crystal	symmetry	theory	result
Ag2 Ba1 Ge2	I4/mmm	r2SCAN	resistivity times mean free path along worst axis 18.3 ×10⁻¹⁶ Ω m²
Sr2RhN2	I4/mmm	r2SCAN	resistivity times mean free path along worst axis 39.5 ×10⁻¹⁶ Ω m²; spin polarisation of current 72 %
LaIrAuSn2	P4/nmm	r2SCAN	resistivity times mean free path along worst axis 26.8 ×10⁻¹⁶ Ω m²
Ag4 Ga3 In1	Imm2	r2SCAN	resistivity times mean free path along worst axis 15.8 ×10⁻¹⁶ Ω m²
Ga2 Sn4 Sr1	Cmmm	r2SCAN	resistivity times mean free path along worst axis 57.3 ×10⁻¹⁶ Ω m²
Sc5Mg2Ag2Zn	P4/mbm	r2SCAN	resistivity times mean free path along worst axis 26.0 ×10⁻¹⁶ Ω m²
Mg2Ni3Zn	P63/mmc	r2SCAN	resistivity times mean free path along worst axis 13.4 ×10⁻¹⁶ Ω m²
La6 S1 Se5	C2/m	r2SCAN+rVV10	resistivity times mean free path along worst axis 18.7 ×10⁻¹⁶ Ω m²
Cu2 La5 Pt1	I4/mcm	r2SCAN	resistivity times mean free path along worst axis 35.8 ×10⁻¹⁶ Ω m²; spin polarisation of current 4 %
post-perovskite CaRhO3	-	r2SCAN	resistivity times mean free path along worst axis 279 ×10⁻¹⁶ Ω m²; spin polarisation of current -100 %
B2 Fe5 Si1 Ta2	P4/mbm	r2SCAN	resistivity times mean free path along worst axis 69.3 ×10⁻¹⁶ Ω m²
Mg4RhPt2	R-3m	r2SCAN	resistivity times mean free path along worst axis 18.1 ×10⁻¹⁶ Ω m²